{"compound": "NH4AsO2", "space_group": "P2_1/c, No. 14", "method": "r2SCAN+rVV10", "single-crystal elastic constant C11 [GPa]": 48.1, "single-crystal elastic constant C12 [GPa]": 19.0, "single-crystal elastic constant C13 [GPa]": 17.0, "single-crystal elastic constant C22 [GPa]": 62.4, "single-crystal elastic constant C23 [GPa]": 19.0, "single-crystal elastic constant C33 [GPa]": 42.8}